Simulation summary

SnSi₇ (No. 115) by GGA-PBEsol -> volume of the unit cell 173.1 Å³, number of formula units Z 1, volume per atom 21.64 Å³
NbTi₂Al₆ (No. 21) by r²SCAN -> unit cell volume (18 atoms) 299.9 Å³
YCu4Ga2 (I4/mmm) by r²SCAN+SOC -> cell volume V (Z = 2) 204.7 Å³
Nb₂O₃I₄ (No. 5) by HSE06+D3 -> cell volume (18 atoms) 478.8 Å³
CoZn (No. 221) by GGA-PBE -> unit-cell volume 23.86 Å³, number of atoms in the cell 2
InScN₂ (No. 160) by GGA-PBE -> unit-cell volume (hexagonal axes) 368.3 Å³, number of atoms in the cell 24
CuSiSb₂ (No. 123) by GGA-PBEsol -> cell volume (4 atoms) 77.93 Å³
Ag2ZrCl6 (R-3) by AM05 -> unit cell volume (hexagonal axes, Z = 3) 706.1 Å³